Simulation summary

formula & symmetry & method & result \\
\hline
LiLuPb & P63mc, #186 & DFT (r2SCAN) & unit-cell volume (6 atoms) 135.1 Å³ \\
Sc3AlSe6 & Cmc21, #36 & DFT (r2SCAN) & unit-cell volume (40 atoms) 922.0 Å³; volume per atom 23.05 Å³ \\
ordered GaTe0.5S0.5 & R-3m, #166 & CHGNet 0.3.0 (machine-learned potential) & unit-cell volume (hexagonal axes) 270.7 Å³; number of atoms in the cell 12 \\
scandium chloride & Pmmn, #59 & rev-vdW-DF2 & unit-cell volume 199.4 Å³; number of atoms in the cell 8; volume per atom 24.92 Å³ \\
SiGe & P3m1, #156 & DFT (PBEsol) & unit-cell volume 171.3 Å³; number of formula units Z 4 \\
PuS & Pm-3m & SevenNet-0 (machine-learned potential) & unit-cell volume (2 atoms) 42.61 Å³ \\
A-type gadolinium oxide & - & PET-OMat-S (machine-learned potential) & unit-cell volume 72.36 Å³; number of formula units Z 1; volume per atom 14.47 Å³ \\
LiSO3F & C2/m & r2SCAN+D3(BJ) & unit-cell volume 295.3 Å³; number of atoms in the cell 24 \\
IrRu & Pm-3m, #221 & DFT (r2SCAN) & unit-cell volume (Z = 1) 29.38 Å³ \\
Ba2CaAlGe2 & Ibam, #72 & DFT (r2SCAN) & unit-cell volume (Z = 4) 730.6 Å³ \\
Mg2Pb3S3Se2 & Imm2, #44 & DFT (r2SCAN) & unit-cell volume (Z = 2) 488.3 Å³ \\
LaPt2Zn9 & I41/amd, #141 & DFT (r2SCAN) & unit-cell volume 770.4 Å³; number of formula units Z 4; volume per atom 16.05 Å³ \\